Calculated properties

* Hf2Zn2Sn in Cmmm, no. 65: r2SCAN meta-GGA ħω_p (intraband, unscreened) 3.66 eV, smallest eigenvalue of the unscreened plasma frequency tensor 3.42 eV, lowest volume plasmon energy Ep 16.04 eV, localized surface plasmon resonance quality factor −ε1/ε2 at 633 nm 0.01, solar absorptance of an opaque sample 44 %, VLT (10 nm film) 22 %
* V2FePd in P4/mmm, no. 123: r2SCAN meta-GGA ħω_p (intraband, unscreened) 4.41 eV, smallest eigenvalue of the unscreened plasma frequency tensor 2.41 eV, lowest volume plasmon energy Ep 11.30 eV, localized surface plasmon resonance quality factor −ε1/ε2 at 633 nm 0.17, solar absorptance of an opaque sample 34 %, VLT (10 nm film) 14 %
* PdZrTe3 in P2_1/m, no. 11: r2SCAN+rVV10 ħω_p (intraband, unscreened) 2.96 eV, smallest eigenvalue of the unscreened plasma frequency tensor 1.77 eV, lowest volume plasmon energy Ep 17.01 eV, solar absorptance of an opaque sample 53 %, VLT (10 nm film) 35 %, width of the photon-energy range with hyperbolic dispersion 0.00 eV
* Sr2Pt3Zn6 in P-62m, no. 189: r2SCAN meta-GGA ħω_p (intraband, unscreened) 5.07 eV, smallest eigenvalue of the unscreened plasma frequency tensor 4.85 eV, lowest volume plasmon energy Ep 6.79 eV, localized surface plasmon resonance quality factor −ε1/ε2 at 633 nm 0.76, solar absorptance of an opaque sample 32 %, VLT (10 nm film) 29 %
* PrPt3B in P4mm, no. 99: r2SCAN meta-GGA ħω_p (intraband, unscreened) 3.76 eV, lowest volume plasmon energy Ep 14.53 eV, solar absorptance of an opaque sample 41 %, VLT (10 nm film) 17 %, width of the photon-energy range with hyperbolic dispersion 0.00 eV, ⟨ε2^inter⟩ (800–2500 nm) 30
* AgGaAl4 in P2/c, no. 13: r2SCAN meta-GGA ħω_p (intraband, unscreened) 8.15 eV, smallest eigenvalue of the unscreened plasma frequency tensor 7.26 eV, lowest volume plasmon energy Ep 14.81 eV, localized surface plasmon resonance quality factor −ε1/ε2 at 633 nm 1.5, solar absorptance of an opaque sample 14 %, VLT (10 nm film) 8 %
* Pd3PtAu12 in P4/mmm: r2SCAN meta-GGA ħω_p (intraband, unscreened) 6.96 eV, lowest volume plasmon energy Ep 21.43 eV, localized surface plasmon resonance quality factor −ε1/ε2 at 633 nm 0.49, solar absorptance of an opaque sample 34 %, VLT (10 nm film) 32 %, width of the photon-energy range with hyperbolic dispersion 0.00 eV
* LaTi2Al20 in Fd-3m, no. 227: r2SCAN meta-GGA ħω_p (intraband, unscreened) 3.01 eV, lowest volume plasmon energy Ep 15.65 eV, localized surface plasmon resonance quality factor −ε1/ε2 at 633 nm 0.69, solar absorptance of an opaque sample 26 %, VLT (10 nm film) 15 %, ⟨ε2^inter⟩ (800–2500 nm) 99
* La2Rh2Al in Immm, no. 71: r2SCAN meta-GGA ħω_p (intraband, unscreened) 3.48 eV, smallest eigenvalue of the unscreened plasma frequency tensor 2.56 eV, lowest volume plasmon energy Ep 12.05 eV, solar absorptance of an opaque sample 44 %, VLT (10 nm film) 28 %, width of the photon-energy range with hyperbolic dispersion 0.00 eV
* FeB in Cmcm: r2SCAN meta-GGA ħω_p (intraband, unscreened) 5.42 eV, smallest eigenvalue of the unscreened plasma frequency tensor 4.88 eV, solar absorptance of an opaque sample 43 %, VLT (10 nm film) 29 %, width of the photon-energy range with hyperbolic dispersion 0.00 eV, ⟨ε2^inter⟩ (800–2500 nm) 26
* RuPdGaAl in Pmmm, no. 47: r2SCAN meta-GGA ħω_p (intraband, unscreened) 5.01 eV, smallest eigenvalue of the unscreened plasma frequency tensor 4.86 eV, lowest volume plasmon energy Ep 19.53 eV, localized surface plasmon resonance quality factor −ε1/ε2 at 633 nm 0.05, solar absorptance of an opaque sample 48 %, VLT (10 nm film) 32 %
* CaScSe2 in R-3m, no. 166: r2SCAN meta-GGA ħω_p (intraband, unscreened) 3.95 eV, smallest eigenvalue of the unscreened plasma frequency tensor 3.17 eV, lowest volume plasmon energy Ep 1.79 eV, above-plasmon transparency window width 0.00 eV, solar absorptance of an opaque sample 63 %, VLT (10 nm film) 82 %
* HfAg2 in I4/mmm, no. 139: r2SCAN meta-GGA ħω_p (intraband, unscreened) 3.61 eV, smallest eigenvalue of the unscreened plasma frequency tensor 3.21 eV, lowest volume plasmon energy Ep 11.21 eV, solar absorptance of an opaque sample 48 %, VLT (10 nm film) 22 %, width of the photon-energy range with hyperbolic dispersion 0.00 eV
* Zr3Rh4In in Pmma, no. 51: r2SCAN meta-GGA ħω_p (intraband, unscreened) 3.53 eV, smallest eigenvalue of the unscreened plasma frequency tensor 2.33 eV, lowest volume plasmon energy Ep 12.58 eV, solar absorptance of an opaque sample 46 %, VLT (10 nm film) 31 %, width of the photon-energy range with hyperbolic dispersion 0.00 eV
* Y3Ni8Zn in R3m, no. 160: r2SCAN meta-GGA ħω_p (intraband, unscreened) 2.79 eV, smallest eigenvalue of the unscreened plasma frequency tensor 2.66 eV, lowest volume plasmon energy Ep 13.51 eV, localized surface plasmon resonance quality factor −ε1/ε2 at 633 nm 0.25, solar absorptance of an opaque sample 39 %, VLT (10 nm film) 25 %
* LiMgPtSb in F-43m, no. 216: r2SCAN meta-GGA ħω_p (intraband, unscreened) 2.50 eV, solar absorptance of an opaque sample 55 %, VLT (10 nm film) 27 %, ⟨ε2^inter⟩ (800–2500 nm) 14
* CaAu10Ga2 in Fmmm, no. 69: r2SCAN meta-GGA ħω_p (intraband, unscreened) 5.10 eV, smallest eigenvalue of the unscreened plasma frequency tensor 4.52 eV, localized surface plasmon resonance quality factor −ε1/ε2 at 633 nm 1.0, solar absorptance of an opaque sample 26 %, VLT (10 nm film) 30 %, width of the photon-energy range with hyperbolic dispersion 0.00 eV
* Ca3In4Al2 in C2/m: r2SCAN meta-GGA ħω_p (intraband, unscreened) 3.24 eV, smallest eigenvalue of the unscreened plasma frequency tensor 2.72 eV, lowest volume plasmon energy Ep 12.05 eV, localized surface plasmon resonance quality factor −ε1/ε2 at 633 nm 0.04, solar absorptance of an opaque sample 41 %, VLT (10 nm film) 19 %
* Mg2IrCu3 in R-3m, no. 166: r2SCAN meta-GGA ħω_p (intraband, unscreened) 4.69 eV, smallest eigenvalue of the unscreened plasma frequency tensor 4.37 eV, lowest volume plasmon energy Ep 12.10 eV, localized surface plasmon resonance quality factor −ε1/ε2 at 633 nm 0.15, solar absorptance of an opaque sample 37 %, VLT (10 nm film) 20 %
* TaNi7As2 in I4/mmm: r2SCAN meta-GGA ħω_p (intraband, unscreened) 2.92 eV, smallest eigenvalue of the unscreened plasma frequency tensor 1.91 eV, lowest volume plasmon energy Ep 18.20 eV, localized surface plasmon resonance quality factor −ε1/ε2 at 633 nm 0.20, solar absorptance of an opaque sample 39 %, VLT (10 nm film) 19 %
* Hf2CuZn16 in R3m, no. 160: r2SCAN meta-GGA ħω_p (intraband, unscreened) 4.14 eV, smallest eigenvalue of the unscreened plasma frequency tensor 4.04 eV, lowest volume plasmon energy Ep 13.24 eV, solar absorptance of an opaque sample 40 %, VLT (10 nm film) 17 %, width of the photon-energy range with hyperbolic dispersion 0.00 eV
* Cs3Ca4F12 in Im-3m: r2SCAN meta-GGA ħω_p (intraband, unscreened) 0.59 eV, lowest volume plasmon energy Ep 0.59 eV, above-plasmon transparency window width 9.28 eV, solar absorptance of an opaque sample 96 %, VLT (10 nm film) 100 %, ⟨ε2^inter⟩ (800–2500 nm) 0.23
* Y2CuGa3 in Fmmm, no. 69: r2SCAN meta-GGA ħω_p (intraband, unscreened) 4.18 eV, smallest eigenvalue of the unscreened plasma frequency tensor 3.91 eV, lowest volume plasmon energy Ep 14.10 eV, localized surface plasmon resonance quality factor −ε1/ε2 at 633 nm 0.33, solar absorptance of an opaque sample 45 %, VLT (10 nm film) 40 %
* YRh6As4 in P-6m2, no. 187: r2SCAN meta-GGA ħω_p (intraband, unscreened) 2.64 eV, smallest eigenvalue of the unscreened plasma frequency tensor 2.55 eV, lowest volume plasmon energy Ep 20.70 eV, solar absorptance of an opaque sample 49 %, VLT (10 nm film) 19 %, width of the photon-energy range with hyperbolic dispersion 0.00 eV